Simulation summary

Compound & Space group & Theory & Result \\
\hline
InN & - & SCAN & unit cell volume 62.37 Å³; number of atoms in the cell 4; volume per atom 15.59 Å³ \\
La3YC6 & #161 & r²SCAN & volume of the conventional unit cell (hexagonal axes, 60 atoms) 985.8 Å³ \\
NaHfOsH6 & #216 & r²SCAN & unit cell volume 304.9 Å³; number of formula units Z 4 \\
zinc-blende SnC & #216 & PBEsol & conventional cell volume (8 atoms) 127.6 Å³ \\
PbO & #160 & r2SCAN+rVV10 & conventional cell volume (hexagonal axes, 6 atoms) 110.0 Å³; volume per atom 18.34 Å³ \\
CrVP2 & #44 & rVV10 & unit cell volume 104.7 Å³; number of atoms in the cell 8 \\
ThSnO3 & #129 & r2SCAN+rVV10 & cell volume V (Z = 2) 158.3 Å³ \\
Cu3AlS4 & #121 & MACE-MPA-0 (machine-learned potential) & unit-cell volume 294.6 Å³; number of atoms in the cell 16 \\
Ti6MoCo5 & #65 & PBEsol & volume of the conventional unit cell (24 atoms) 312.7 Å³ \\
CaIrP & Pmc21 & PBEsol & conventional cell volume (12 atoms) 228.1 Å³ \\
ordered Mg0.25Hg0.5Zn0.25Te & #160 & r²SCAN & unit cell volume (hexagonal axes, 24 atoms) 642.5 Å³; volume per atom 26.77 Å³ \\
K2AgVS4 & Fddd & r2SCANh & unit-cell volume (Z = 8) 1685 Å³ \\
NH4GaF3 & #225 & r2SCAN+D4 & unit cell volume (Z = 8) 673.9 Å³ \\
HgSO4 & Pmn21 & PBEsol & cell volume V (12 atoms) 153.9 Å³; volume per atom 12.82 Å³ \\
BaTcSi & P4/nmm & PBE & volume of the conventional unit cell 179.9 Å³; number of atoms in the cell 6 \\
CdSnO2Br2 & #99 & rev-vdW-DF2 & unit-cell volume (Z = 1) 117.3 Å³ \\